Simulation summary

According to DFT (PBEsol), CdHgZn3Te5 (R3m) has a volume of 30 Å³ per atom.

At the r2SCAN meta-GGA level, La2FeGe2 (C2/m) shows a bulk modulus of 66 GPa.